Calculations on tetragonal AgCuSn (space group I4/mmm, no. 139) with PET-MAD-S 1.6 (machine-learned potential) yield a cell volume V (12 atoms) of 221.0 Å³.

Calculations on trigonal AuBS2 (space group P3m1, no. 156) with r²SCAN yield a unit-cell volume of 64.86 Å³ and a number of formula units Z of 1.

Calculations on L12 Pt3Ga with r²SCAN yield a unit cell volume (4 atoms) of 59.67 Å³.

With PBE+D3(BJ), we obtain for rhombohedral TaSeS (space group R3m, no. 160) a unit cell volume (hexagonal axes, Z = 6) of 356.4 Å³ and a volume per atom of 19.80 Å³.

Calculations on orthorhombic ZrSi2O6 (space group C222, no. 21) with PBEsol yield a unit-cell volume (18 atoms) of 309.3 Å³.

Calculations on tetragonal Cs2Ag2Br5 (space group P4/mmm, no. 123) with r2SCAN+rVV10 yield a volume of the unit cell of 307.9 Å³ and a number of atoms in the cell of 9.

With HSE06, we obtain for cubic germanium antimonide (space group Fm-3m, no. 225) a unit-cell volume of 189.7 Å³, a number of atoms in the cell of 8 and a volume per atom of 23.71 Å³.

With PBE0, we obtain for cubic SrTiO3 (space group Pm-3m) a volume of the unit cell (Z = 1) of 59.05 Å³.

With PET-OMAD-S (machine-learned potential), we obtain for tetragonal Si7C (space group P-4m2, no. 115) a unit cell volume of 137.9 Å³ and a number of formula units Z of 1.

Calculations on tetragonal PaAs2 (space group P4/nmm, no. 129) with rev-vdW-DF2 yield a cell volume (6 atoms) of 130.1 Å³.

Calculations on anti-Ruddlesden-Popper Sr4Sb2O (space group I4/mmm) with r²SCAN yield a conventional cell volume of 431.0 Å³, a number of formula units Z of 2 and a volume per atom of 30.78 Å³.

Calculations on monoclinic BaSrAu2Si4P6 (space group Pm, no. 6) with PBEsol yield a cell volume V (14 atoms) of 307.4 Å³.